| Formula | Space group | Functional | Isochoric specific heat at 298 K [J/(g K)] |
|---|---|---|---|
| ZnAsF5 | C2/c | r2SCAN meta-GGA | 0.633 |
| CaC2O4·3H2O | P-1 | r2SCAN+rVV10 | 1.14 |